tetragonal Pt4GaSi (space group P4/mmm, tetragonal) by WC -> cell volume V 94.76 Å³, number of formula units Z 1
triclinic KAg23Ni7InF48 (space group P1, triclinic) by r2SCAN+U -> unit-cell volume 1091 Å³, number of formula units Z 1